{"formula": "C12H18BrNO3", "sg": "P21", "xc": "r²SCAN+rVV10", "volume of the unit cell (70 atoms) [Å³]": 637.0, "volume per atom [Å³]": 9.100}
{"formula": "Na2ZrN2", "sg": "P-3m1", "xc": "rev-vdW-DF2", "volume of the unit cell [Å³]": 85.25, "number of formula units Z": 1}
{"formula": "tetragonal Ag2CdO4 (silver cadmium oxide)", "sg": "#141", "xc": "r²SCAN+U", "volume of the unit cell (28 atoms) [Å³]": 402.9, "volume per atom [Å³]": 14.39}
{"formula": "orthorhombic CaHfO3", "sg": "Pnma", "xc": "DFT (r2SCAN)", "volume of the unit cell [Å³]": 253.4, "number of atoms in the cell": 20}
{"formula": "rhombohedral SrTl2O2 (strontium thallium oxide)", "sg": "#166", "xc": "MACE-MPA-0+D3(BJ) (machine-learned potential)", "volume of the unit cell (hexagonal axes, 15 atoms) [Å³]": 332.7}
{"formula": "monoclinic Zn3CdBi intermetallic", "sg": "#11", "xc": "BEEF-vdW", "volume of the unit cell (Z = 2) [Å³]": 214.6}
{"formula": "trigonal C2Hf3NbSi2", "sg": "#156", "xc": "DFT-PBEsol", "volume of the unit cell (8 atoms) [Å³]": 117.8, "volume per atom [Å³]": 14.72}
{"formula": "wolframite-type GaNbO4", "xc": "DFT-PBEsol", "volume of the unit cell [Å³]": 127.1, "number of atoms in the cell": 12, "volume per atom [Å³]": 10.59}
{"formula": "CsTlHfO3", "sg": "I4mm", "xc": "DFT (r2SCAN)", "volume of the unit cell (Z = 2) [Å³]": 269.3, "volume per atom [Å³]": 22.44}
{"formula": "monoclinic NbO8ScTaY", "sg": "#3", "xc": "MACE-MPA-0 (machine-learned potential)", "volume of the unit cell [Å³]": 151.6, "number of atoms in the cell": 12}
{"formula": "monoclinic HfZr2O6 (hafnium zirconium oxide)", "sg": "#5", "xc": "DFT-PBE", "volume of the unit cell [Å³]": 456.5, "number of atoms in the cell": 18, "volume per atom [Å³]": 25.36}
{"formula": "monoclinic Sc3GaAl2N6 (scandium gallium aluminum nitride)", "sg": "#8", "xc": "DFT (r2SCAN)", "volume of the unit cell (24 atoms) [Å³]": 301.9}
{"formula": "CeOS", "sg": "F-43m", "xc": "DFT (r2SCAN)", "volume of the unit cell [Å³]": 224.5, "number of atoms in the cell": 12}
{"formula": "triclinic Ag5TiS4 (silver titanium sulfide)", "sg": "#2", "xc": "r²SCAN+rVV10", "volume of the unit cell (20 atoms) [Å³]": 404.0}
{"formula": "rhombohedral LiCrVTe3 (lithium chromium vanadium telluride)", "sg": "#148", "xc": "r²SCAN+rVV10", "volume of the unit cell (hexagonal axes, Z = 6) [Å³]": 821.5}
{"formula": "Pt5Pd", "sg": "P4/mmm", "xc": "EAM (force field)", "volume of the unit cell (6 atoms) [Å³]": 89.78, "volume per atom [Å³]": 14.96}